Computed values

## Pd1 S1 Sn1 (Pca21)
HSE06 + SOC results
intrinsic Seebeck coefficient at room temperature: -256 μV/K
intrinsic Seebeck coefficient at 600 K: -125 μV/K
intrinsic Seebeck coefficient at 900 K: -89 μV/K

## IrSb2 (P21/c)
r2SCAN + SOC results
remark: The undoped crystal's own electrons and holes change the coefficient by 10 μV/K or more up to 10¹⁸ per cm³ at 600 K and up to 10¹⁹ at 900 K, and the second set's often at heavier doping and lower temperature too. Those values hang on the gap, and on giving electrons and holes the same relaxation time. HSE06 gives these bands a gap of 0.81 eV
intrinsic Seebeck coefficient at room temperature: 403 μV/K
intrinsic Seebeck coefficient at 600 K: 192 μV/K
intrinsic Seebeck coefficient at 900 K: 116 μV/K

## In4Se3 (Pnnm)
HSE06 + SOC results
thermoelectric power of the undoped crystal parallel to the c axis at room temperature: -804 μV/K
thermoelectric power of the undoped crystal parallel to the c axis at 600 K: -415 μV/K
thermoelectric power of the undoped crystal parallel to the c axis at 900 K: -304 μV/K

## As1 Sb2 Se2 (C2/m)
HSE06 + SOC results
thermoelectric power of the undoped crystal along its lowest-resistivity direction at room temperature: -438 μV/K
thermoelectric power of the undoped crystal along its lowest-resistivity direction at 600 K: -303 μV/K
thermoelectric power of the undoped crystal along its lowest-resistivity direction at 900 K: -268 μV/K
thermoelectric power of the undoped crystal along its second-best conducting axis at room temperature: 394 μV/K
thermoelectric power of the undoped crystal along its second-best conducting axis at 600 K: 269 μV/K
thermoelectric power of the undoped crystal along its second-best conducting axis at 900 K: 231 μV/K

## CrB-type ZrSi
HSE06 + SOC results
thermoelectric power of the undoped crystal parallel to the c axis at room temperature: -9 μV/K
thermoelectric power of the undoped crystal parallel to the c axis at 600 K: -17 μV/K
thermoelectric power of the undoped crystal parallel to the c axis at 900 K: -24 μV/K

## Y2ScIn3Te6 (C2/m)
r2SCAN + SOC results
remark: The undoped crystal's own electrons and holes change the coefficient by 10 μV/K or more up to 10¹⁹ per cm³ at 300 K, up to 10¹⁹ at 600 K and up to 10²⁰ at 900 K, and the second set's often at heavier doping and lower temperature too. Those values, of which some even have their sign reversed, hang on the overlap, and on giving electrons and holes the same relaxation time. r2SCAN can close a real gap. HSE06 gives these bands no gap
intrinsic Seebeck coefficient at room temperature: -32 μV/K
intrinsic Seebeck coefficient at 600 K: -13 μV/K
intrinsic Seebeck coefficient at 900 K: 2 μV/K

## As1 P1 Ru1 (Pmn21)
r2SCAN + SOC results
remark: The undoped crystal's own electrons and holes change the coefficient by 10 μV/K or more up to 10¹⁸ per cm³ at 600 K and up to 10¹⁹ at 900 K, and the second set's often at heavier doping and lower temperature too. Those values hang on the gap, and on giving electrons and holes the same relaxation time. r2SCAN usually makes a gap too narrow. HSE06 gives these bands a gap of 0.98 eV
thermoelectric power of the undoped crystal parallel to the c axis at room temperature: 738 μV/K
thermoelectric power of the undoped crystal parallel to the c axis at 600 K: 414 μV/K
thermoelectric power of the undoped crystal parallel to the c axis at 900 K: 283 μV/K

## As2 Ca1 Zn2 (P-3m1)
HSE06 + SOC results
undoped a-axis Seebeck coefficient at 600 K: -393 μV/K
undoped a-axis Seebeck coefficient at 900 K: -330 μV/K
thermoelectric power of the undoped crystal parallel to the c axis at 600 K: 566 μV/K
thermoelectric power of the undoped crystal parallel to the c axis at 900 K: 430 μV/K

## N2 O1 Sr1 W1 (P1)
r2SCAN + SOC results
remark: The undoped crystal's own electrons and holes change the coefficient by 10 μV/K or more up to 10¹⁹ per cm³ at 900 K, and the second set's often at heavier doping and lower temperature too. Those values hang on the gap, and on giving electrons and holes the same relaxation time. r2SCAN usually makes a gap too narrow. HSE06 gives these bands a gap of 1.41 eV
intrinsic Seebeck coefficient at 600 K: -184 μV/K
intrinsic Seebeck coefficient at 900 K: -137 μV/K

## Ag1 In2 P1 Se2 (I-4m2)
r2SCAN + SOC results
remark: The undoped crystal's own electrons and holes change the coefficient by 10 μV/K or more up to 10¹⁹ per cm³ at 600 K and up to 10¹⁹ at 900 K, and the second set's often at heavier doping and lower temperature too. Those values, of which some even have their sign reversed, hang on the gap, and on giving electrons and holes the same relaxation time. r2SCAN usually makes a gap too narrow. HSE06 gives these bands a gap of 0.81 eV
undoped a-axis Seebeck coefficient at room temperature: -446 μV/K
undoped a-axis Seebeck coefficient at 600 K: -206 μV/K
undoped a-axis Seebeck coefficient at 900 K: -131 μV/K
thermoelectric power of the undoped crystal parallel to the c axis at room temperature: -460 μV/K
thermoelectric power of the undoped crystal parallel to the c axis at 600 K: -240 μV/K
thermoelectric power of the undoped crystal parallel to the c axis at 900 K: -181 μV/K

## Ca2GaGeP (P21/m)
HSE06 + SOC results
intrinsic thermopower along the third most conductive direction at 600 K: 63 μV/K
intrinsic thermopower along the third most conductive direction at 900 K: 63 μV/K

## Ag2 Hg1 Se2 Si1 Te2 (C2)
HSE06 + SOC results
intrinsic Seebeck coefficient at 600 K: -445 μV/K
intrinsic Seebeck coefficient at 900 K: -330 μV/K

## Ag4CdGe2S7 (Cc)
r2SCAN + SOC results
remark: The undoped crystal's own electrons and holes change the coefficient by 10 μV/K or more up to 10¹⁸ per cm³ at 900 K, and the second set's often at heavier doping and lower temperature too. Those values hang on the gap, and on giving electrons and holes the same relaxation time. r2SCAN usually makes a gap too narrow. HSE06 gives these bands a gap of 1.85 eV
thermoelectric power of the undoped crystal along its lowest-resistivity direction at 900 K: -610 μV/K
thermoelectric power of the undoped crystal along its second-best conducting axis at 900 K: -584 μV/K
intrinsic thermopower along the third most conductive direction at 900 K: -561 μV/K

## Al1 Cu2 In1 Se4 (I-4)
r2SCAN + SOC results
remark: The undoped crystal's own electrons and holes change the coefficient by 10 μV/K or more up to 10¹⁸ per cm³ at 600 K and up to 10¹⁹ at 900 K, and the second set's often at heavier doping and lower temperature too. Those values, of which some even have their sign reversed, hang on the gap, and on giving electrons and holes the same relaxation time. r2SCAN usually makes a gap too narrow. HSE06 gives these bands a gap of 1.42 eV
undoped a-axis Seebeck coefficient at 600 K: -439 μV/K
undoped a-axis Seebeck coefficient at 900 K: -286 μV/K
thermoelectric power of the undoped crystal parallel to the c axis at 600 K: -394 μV/K
thermoelectric power of the undoped crystal parallel to the c axis at 900 K: -252 μV/K

## Mg1 O3 Pt1 (R3c)
r2SCAN + SOC results
remark: The undoped crystal's own electrons and holes change the coefficient by 10 μV/K or more up to 10¹⁸ per cm³ at 900 K, and the second set's often at heavier doping and lower temperature too. Those values hang on the gap, and on giving electrons and holes the same relaxation time. r2SCAN usually makes a gap too narrow. HSE06 gives these bands a gap of 2.71 eV
undoped a-axis Seebeck coefficient at 900 K: -498 μV/K
thermoelectric power of the undoped crystal parallel to the c axis at 900 K: -252 μV/K

## CdZnTe2 (Cm)
HSE06 + SOC results
thermoelectric power of the undoped crystal along its lowest-resistivity direction at 900 K: -666 μV/K
thermoelectric power of the undoped crystal along its second-best conducting axis at 900 K: -564 μV/K
intrinsic thermopower along the third most conductive direction at 900 K: -592 μV/K

## BaCu2P4 (Fddd)
r2SCAN + SOC results
remark: The undoped crystal's own electrons and holes change the coefficient by 10 μV/K or more up to 10²¹ per cm³ at 300 K, up to 10²¹ at 600 K and up to 10²¹ at 900 K, and the second set's often at heavier doping and lower temperature too. Those values, of which some even have their sign reversed, hang on the overlap, and on giving electrons and holes the same relaxation time. r2SCAN can close a real gap. HSE06 gives these bands no gap
thermoelectric power of the undoped crystal parallel to the c axis at room temperature: -4 μV/K
thermoelectric power of the undoped crystal parallel to the c axis at 600 K: -10 μV/K
thermoelectric power of the undoped crystal parallel to the c axis at 900 K: -17 μV/K

## Ba5 F1 Sb3 (I4/mcm)
HSE06 + SOC results
intrinsic Seebeck coefficient at 600 K: -46 μV/K
intrinsic Seebeck coefficient at 900 K: -48 μV/K

## Ba1 Cu2 Si1 Te4 (I222)
r2SCAN + SOC results
remark: The undoped crystal's own electrons and holes change the coefficient by 10 μV/K or more up to 10¹⁹ per cm³ at 300 K, up to 10¹⁹ at 600 K and up to 10²⁰ at 900 K, and the second set's often at heavier doping and lower temperature too. Those values, of which some even have their sign reversed, hang on the gap, and on giving electrons and holes the same relaxation time. r2SCAN usually makes a gap too narrow. HSE06 gives these bands a gap of 0.59 eV
thermoelectric power of the undoped crystal parallel to the c axis at room temperature: -76 μV/K
thermoelectric power of the undoped crystal parallel to the c axis at 600 K: -60 μV/K
thermoelectric power of the undoped crystal parallel to the c axis at 900 K: -59 μV/K

## Ca6 Ga1 N5 (P63/mcm)
r2SCAN + SOC results
remark: The undoped crystal's own electrons and holes change the coefficient by 10 μV/K or more up to 10¹⁹ per cm³ at 900 K, and the second set's often at heavier doping and lower temperature too. Those values, of which some even have their sign reversed, hang on the gap, and on giving electrons and holes the same relaxation time. r2SCAN usually makes a gap too narrow
undoped a-axis Seebeck coefficient at 600 K: -796 μV/K
undoped a-axis Seebeck coefficient at 900 K: -553 μV/K
thermoelectric power of the undoped crystal parallel to the c axis at 600 K: -892 μV/K
thermoelectric power of the undoped crystal parallel to the c axis at 900 K: -601 μV/K

## O4 Pd3 Sr1 (Pm-3n)
r2SCAN + SOC results
remark: The undoped crystal's own electrons and holes change the coefficient by 10 μV/K or more up to 10²⁰ per cm³ at 300 K, up to 10²¹ at 600 K and up to 10²¹ at 900 K, and the second set's often at heavier doping and lower temperature too. Those values, of which some even have their sign reversed, hang on the overlap, and on giving electrons and holes the same relaxation time. r2SCAN can close a real gap
intrinsic Seebeck coefficient at room temperature: -11 μV/K
intrinsic Seebeck coefficient at 600 K: 17 μV/K
intrinsic Seebeck coefficient at 900 K: 23 μV/K

## vysotskite (PdS) (P42/m)
r2SCAN + SOC results
remark: The undoped crystal's own electrons and holes change the coefficient by 10 μV/K or more up to 10¹⁹ per cm³ at 300 K, up to 10²⁰ at 600 K and up to 10²¹ at 900 K, and the second set's often at heavier doping and lower temperature too. Those values, of which some even have their sign reversed, hang on the gap, and on giving electrons and holes the same relaxation time. r2SCAN usually makes a gap too narrow. HSE06 gives these bands a gap of 0.87 eV
undoped a-axis Seebeck coefficient at room temperature: -154 μV/K
undoped a-axis Seebeck coefficient at 600 K: -116 μV/K
undoped a-axis Seebeck coefficient at 900 K: -113 μV/K
thermoelectric power of the undoped crystal parallel to the c axis at room temperature: -126 μV/K
thermoelectric power of the undoped crystal parallel to the c axis at 600 K: -83 μV/K
thermoelectric power of the undoped crystal parallel to the c axis at 900 K: -81 μV/K

## C5H5N2NaO4 (P-1)
r2SCAN + SOC results
intrinsic Seebeck coefficient at 900 K: 207 μV/K

## Ho1 Te3 (Cmcm)
r2SCAN + SOC results
remark: The undoped crystal's own electrons and holes change the coefficient by 10 μV/K or more up to 10²¹ per cm³ at 300 K, up to 10²¹ at 600 K and up to 10²¹ at 900 K, and the second set's often at heavier doping and lower temperature too. Those values, of which some even have their sign reversed, hang on the overlap, and on giving electrons and holes the same relaxation time. r2SCAN can close a real gap
undoped a-axis Seebeck coefficient at room temperature: -4 μV/K
undoped a-axis Seebeck coefficient at 600 K: -6 μV/K
undoped a-axis Seebeck coefficient at 900 K: -9 μV/K
intrinsic b-axis thermopower at room temperature: 3 μV/K
intrinsic b-axis thermopower at 600 K: 13 μV/K
intrinsic b-axis thermopower at 900 K: 33 μV/K

## SmMgGa (P-62m)
r2SCAN + SOC results
remark: The undoped crystal's own electrons and holes change the coefficient by 10 μV/K or more up to 10²⁰ per cm³ at 300 K, up to 10²¹ at 600 K and up to 10²¹ at 900 K, and the second set's often at heavier doping and lower temperature too. Those values, of which some even have their sign reversed, hang on the overlap, and on giving electrons and holes the same relaxation time. r2SCAN can close a real gap. In the DFT code and without spin-orbit coupling, HSE06 gives these bands no gap
undoped a-axis Seebeck coefficient at room temperature: -14 μV/K
undoped a-axis Seebeck coefficient at 600 K: -37 μV/K
undoped a-axis Seebeck coefficient at 900 K: -54 μV/K
thermoelectric power of the undoped crystal parallel to the c axis at room temperature: -34 μV/K
thermoelectric power of the undoped crystal parallel to the c axis at 600 K: -37 μV/K
thermoelectric power of the undoped crystal parallel to the c axis at 900 K: -22 μV/K

## Se1 Si1 (Cmc21)
r2SCAN + SOC results
remark: The undoped crystal's own electrons and holes change the coefficient by 10 μV/K or more up to 10¹⁸ per cm³ at 600 K and up to 10¹⁹ at 900 K, and the second set's often at heavier doping and lower temperature too. Those values, of which some even have their sign reversed, hang on the gap, and on giving electrons and holes the same relaxation time. r2SCAN usually makes a gap too narrow. HSE06 gives these bands a gap of 1.01 eV
intrinsic Seebeck coefficient at room temperature: -412 μV/K
intrinsic Seebeck coefficient at 600 K: -194 μV/K
intrinsic Seebeck coefficient at 900 K: -135 μV/K

## 1T-ZrS2
HSE06 + SOC results
intrinsic Seebeck coefficient at 900 K: -72 μV/K

## CuNbO3 (P21/c)
HSE06 + SOC results
thermoelectric power of the undoped crystal along its lowest-resistivity direction at 900 K: -518 μV/K
thermoelectric power of the undoped crystal along its second-best conducting axis at 900 K: -908 μV/K
intrinsic thermopower along the third most conductive direction at 900 K: -864 μV/K

## Ge2 W1 (Pnma)
HSE06 + SOC results
intrinsic Seebeck coefficient at room temperature: 4 μV/K
intrinsic Seebeck coefficient at 600 K: 8 μV/K
intrinsic Seebeck coefficient at 900 K: 6 μV/K

## Cu2 S1 Se2 Sn1 (Cmc21)
r2SCAN + SOC results
remark: The undoped crystal's own electrons and holes change the coefficient by 10 μV/K or more up to 10¹⁹ per cm³ at 300 K, up to 10²⁰ at 600 K and up to 10²⁰ at 900 K, and the second set's often at heavier doping and lower temperature too. Those values, of which some even have their sign reversed, hang on the gap, and on giving electrons and holes the same relaxation time. r2SCAN usually makes a gap too narrow. HSE06 gives these bands a gap of 0.43 eV
thermoelectric power of the undoped crystal parallel to the c axis at room temperature: -88 μV/K
thermoelectric power of the undoped crystal parallel to the c axis at 600 K: -74 μV/K
thermoelectric power of the undoped crystal parallel to the c axis at 900 K: -52 μV/K

## chalcopyrite AgGaSe2
r2SCAN + SOC results
remark: The undoped crystal's own electrons and holes change the coefficient by 10 μV/K or more up to 10¹⁸ per cm³ at 900 K, and the second set's often at heavier doping and lower temperature too. Those values hang on the gap, and on giving electrons and holes the same relaxation time. r2SCAN usually makes a gap too narrow. HSE06 gives these bands a gap of 1.37 eV
undoped a-axis Seebeck coefficient at 600 K: -514 μV/K
undoped a-axis Seebeck coefficient at 900 K: -351 μV/K
thermoelectric power of the undoped crystal parallel to the c axis at 600 K: -489 μV/K
thermoelectric power of the undoped crystal parallel to the c axis at 900 K: -357 μV/K

## Cu2 La2 O2 Se1 Te1 (P4mm)
r2SCAN + SOC results
intrinsic Seebeck coefficient at 900 K: -138 μV/K